Calculated properties

MgBeSiO4 (#62) / r²SCAN / electronic contribution to the dielectric constant from r2SCAN 2.80
SmYO2Br2 (#51) / r²SCAN / electronic contribution to the dielectric constant from r2SCAN 3.85
Cs2GeCl3F (#62) / r²SCAN / electronic contribution to the dielectric constant from r2SCAN 2.85
Zn2InAsSe2 (P3m1) / r²SCAN / electronic contribution to the dielectric constant from r2SCAN 8.06
CoAl(BO3)2 (#14) / r²SCAN / electronic contribution to the dielectric constant from r2SCAN 4.53
Ba(ClO4)2 (barium perchlorate) (#70) / r²SCAN / electronic contribution to the dielectric constant from r2SCAN 2.53
Cs2HgSiTe4 (#15) / r²SCAN / electronic contribution to the dielectric constant from r2SCAN 5.81
LiCuIn2Te4 (I-4) / r²SCAN / electronic contribution to the dielectric constant from r2SCAN 8.72
Ba(BF4)F (#4) / r²SCAN / electronic contribution to the dielectric constant from r2SCAN 2.15
TlLaSe2 (R-3m) / r²SCAN / electronic contribution to the dielectric constant from r2SCAN 6.91
Mg3In2S6 (#12) / r²SCAN / electronic contribution to the dielectric constant from r2SCAN 6.06
CuGaOS (#14) / r²SCAN / electronic contribution to the dielectric constant from r2SCAN 6.23